First-principles data

We ran r²SCAN+rVV10 with HSE06 band edges on a missing Si atom in ordered HgGe0.5Si0.5As2 (space group I-4) (growth conditions most conducive to defect formation) and found that its formation energy in the +2 charge state with the Fermi level at the valence band maximum is 1.47 eV, its formation energy in the 0 charge state with the Fermi level at the valence band maximum is 1.04 eV, its formation energy in the -1 charge state with the Fermi level at the valence band maximum is 1.39 eV and its formation energy in the -2 charge state with the Fermi level at the valence band maximum is 1.89 eV.
We ran r²SCAN+rVV10 with HSE06 band edges on a C-on-As substitution in K3Al2As3 (space group P2_1/m) (2e site at (0.31, 0.25, 0.47), most favorable growth conditions for the defect) (remark: further charges may be stable) and found that its formation energy in the 0 charge state with the Fermi level at the valence band maximum is 1.36 eV and its formation energy in the -1 charge state with the Fermi level at the valence band maximum is 1.97 eV.
When Ca on the Pd site in Ca2PdO4 (space group Pbam) (reservoirs: phases into which the host would decompose) is calculated with r²SCAN with HSE06 band edges (remark: further charges may be stable), the formation energy in the -1 charge state with the Fermi level at the valence band maximum is 3.98 eV and the formation energy in the -2 charge state with the Fermi level at the valence band maximum is 4.74 eV.
We ran r²SCAN with HSE06 band edges on a Mn-on-Ca substitution in ordered Sr0.2Ca0.8O (space group C2/m) (most favourable growth environment for this defect, position 4i, (x, y, z) = (0.4, 0, 0.6)) and found that its formation energy in the +2 charge state with the Fermi level at the valence band maximum is -3.48 eV, its formation energy in the +1 charge state with the Fermi level at the valence band maximum is -1.81 eV and its formation energy in the -1 charge state with the Fermi level at the valence band maximum is 6.04 eV.
When Te vacancy in GeAs4Te7 (space group P-3m1) (site 2d at 1/3 2/3 0.65, in the growth that favours it most) is calculated with r²SCAN+rVV10 with HSE06 band edges (remark: further charges may be stable), the formation energy in the +2 charge state with the Fermi level at the valence band maximum is 0.57 eV and the formation energy in the 0 charge state with the Fermi level at the valence band maximum is 0.93 eV.
When a Tl-on-Pb substitution in Na2PbI4 (space group Cmmm) (growth conditions most conducive to defect formation) is calculated with r²SCAN+rVV10 with HSE06 band edges, the formation energy in the +1 charge state with the Fermi level at the valence band maximum is 0.87 eV, the formation energy in the 0 charge state with the Fermi level at the valence band maximum is 1.19 eV and the formation energy in the -1 charge state with the Fermi level at the valence band maximum is 2.46 eV.
We ran r²SCAN+rVV10 with HSE06 band edges on a Mg-on-La substitution in SrLaAsSe (space group R3m) (growth conditions most conducive to defect formation) and found that its formation energy in the 0 charge state with the Fermi level at the valence band maximum is 1.75 eV and its formation energy in the -1 charge state with the Fermi level at the valence band maximum is 1.78 eV.
When a Cl-on-O substitution in tetragonal LaNbO4 (growth conditions most conducive to defect formation) is calculated with r²SCAN with HSE06 band edges (remark: further charges may be stable), the formation energy in the 0 charge state with the Fermi level at the valence band maximum is 2.17 eV.
When a N-on-Se substitution in Zn3BeSe4 (space group P-43m) (growth conditions most conducive to defect formation) is calculated with r²SCAN with HSE06 band edges, the formation energy in the +1 charge state with the Fermi level at the valence band maximum is 4.01 eV, the formation energy in the 0 charge state with the Fermi level at the valence band maximum is 3.49 eV and the formation energy in the -1 charge state with the Fermi level at the valence band maximum is 3.64 eV.
We ran r²SCAN with HSE06 band edges on a Cr-on-Zn substitution in LaYZn2As2O2 (space group P4mm) (growth conditions most conducive to defect formation) (remark: further charges may be stable) and found that its formation energy in the +1 charge state with the Fermi level at the valence band maximum is 0.36 eV, its formation energy in the 0 charge state with the Fermi level at the valence band maximum is 0.71 eV and its formation energy in the -1 charge state with the Fermi level at the valence band maximum is 1.24 eV.
When a C-on-P substitution in K5AuP2 (space group P6_3/mmc) (growth conditions most conducive to defect formation) is calculated with r²SCAN+rVV10 with HSE06 band edges, the formation energy in the +1 charge state with the Fermi level at the valence band maximum is 2.79 eV, the formation energy in the 0 charge state with the Fermi level at the valence band maximum is 3.39 eV and the formation energy in the -1 charge state with the Fermi level at the valence band maximum is 4.73 eV.
When a N-on-Se substitution in tetradymite-type Bi2Te2Se (growth conditions most conducive to defect formation) is calculated with r²SCAN+rVV10 with HSE06 band edges, the formation energy in the 0 charge state with the Fermi level at the valence band maximum is 3.81 eV and the formation energy in the -1 charge state with the Fermi level at the valence band maximum is 3.81 eV.
When a N interstitial in ordered Sc0.125Ga0.875N (space group Cm) (growth conditions most conducive to defect formation) is calculated with r²SCAN with HSE06 band edges, the formation energy in the +2 charge state with the Fermi level at the valence band maximum is 2.11 eV, the formation energy in the +1 charge state with the Fermi level at the valence band maximum is 3.16 eV, the formation energy in the 0 charge state with the Fermi level at the valence band maximum is 4.76 eV and the formation energy in the -1 charge state with the Fermi level at the valence band maximum is 7.40 eV.
We ran r²SCAN+rVV10 with HSE06 band edges on a Mg-on-Al substitution in Al2SiTe (space group I-42d) (growth conditions most conducive to defect formation) (remark: further charges may be stable) and found that its formation energy in the 0 charge state with the Fermi level at the valence band maximum is 1.84 eV and its formation energy in the -1 charge state with the Fermi level at the valence band maximum is 2.36 eV.
When S on the B site in CuBSeS (space group Cc) (growth conditions most conducive to defect formation) is calculated with r²SCAN with HSE06 band edges, the formation energy in the -1 charge state with the Fermi level at the valence band maximum is 4.65 eV, the formation energy in the -2 charge state with the Fermi level at the valence band maximum is 6.35 eV and the formation energy in the -3 charge state with the Fermi level at the valence band maximum is 8.52 eV.
We ran r²SCAN with HSE06 band edges on a N-on-O substitution in Zn3(AsO4)2 (space group P2_1/c) (4e site at (0.18, 0.63, 0.75), most favorable growth conditions for the defect) and found that its formation energy in the 0 charge state with the Fermi level at the valence band maximum is 3.73 eV and its formation energy in the -1 charge state with the Fermi level at the valence band maximum is 6.24 eV.
When Mo on the Se site in 2H-MoSe2 (space group P6_3/mmc) (growth conditions most conducive to defect formation) is calculated with r²SCAN+rVV10 with HSE06 band edges, the formation energy in the +2 charge state with the Fermi level at the valence band maximum is 3.53 eV, the formation energy in the +1 charge state with the Fermi level at the valence band maximum is 3.33 eV, the formation energy in the 0 charge state with the Fermi level at the valence band maximum is 3.63 eV and the formation energy in the -2 charge state with the Fermi level at the valence band maximum is 7.01 eV.
When a Sn-on-In substitution in wurtzite InP (growth conditions most conducive to defect formation) is calculated with r²SCAN+rVV10 with HSE06 band edges, the formation energy in the +1 charge state with the Fermi level at the valence band maximum is -0.70 eV, the formation energy in the 0 charge state with the Fermi level at the valence band maximum is 0.77 eV and the formation energy in the -1 charge state with the Fermi level at the valence band maximum is 2.86 eV.
When a missing O atom in Bi2O2(SO4) (space group C2/c) (8f site at (0.25, 0.47, 0.62), most favorable growth conditions for the defect) is calculated with r²SCAN with HSE06 band edges (remark: further charges may be stable), the formation energy in the +2 charge state with the Fermi level at the valence band maximum is -2.84 eV, the formation energy in the +1 charge state with the Fermi level at the valence band maximum is -0.26 eV and the formation energy in the 0 charge state with the Fermi level at the valence band maximum is 2.09 eV.
We ran r²SCAN with HSE06 band edges on a H-on-O substitution in alpha-quartz SiO2 (space group P3_221) (growth conditions most conducive to defect formation) and found that its formation energy in the +1 charge state with the Fermi level at the valence band maximum is -1.62 eV, its formation energy in the 0 charge state with the Fermi level at the valence band maximum is 3.36 eV and its formation energy in the -1 charge state with the Fermi level at the valence band maximum is 8.64 eV.
When interstitial H in KNaNdTaO5 (space group P4/nmm) (growth conditions most conducive to defect formation) is calculated with r²SCAN with HSE06 band edges (remark: further charges may be stable), the formation energy in the +1 charge state with the Fermi level at the valence band maximum is -1.71 eV and the formation energy in the -1 charge state with the Fermi level at the valence band maximum is 4.63 eV.
When Mg on Hg's site in MgHg2S3 (space group Imm2) (in the growth that favours it most) is calculated with r²SCAN+rVV10 with HSE06 band edges, the formation energy in the +2 charge state with the Fermi level at the valence band maximum is 0.81 eV and the formation energy in the 0 charge state with the Fermi level at the valence band maximum is 0.01 eV.
When a Mg-on-Ga substitution in ordered Ga0.875Al0.125P (space group F-43m) (24g (0.0, 0.25, 0.25), in the defect's most favourable growth limit) is calculated with r²SCAN with HSE06 band edges, the formation energy in the 0 charge state with the Fermi level at the valence band maximum is 1.50 eV and the formation energy in the -1 charge state with the Fermi level at the valence band maximum is 1.57 eV.
When Cu on Zn's site in 10H-ZnS (space group P63mc) (site 2b at 1/3 2/3 0.4, in the growth that favours it most) is calculated with r²SCAN with HSE06 band edges, the formation energy in the +1 charge state with the Fermi level at the valence band maximum is 0.55 eV, the formation energy in the 0 charge state with the Fermi level at the valence band maximum is 0.54 eV and the formation energy in the -1 charge state with the Fermi level at the valence band maximum is 1.73 eV.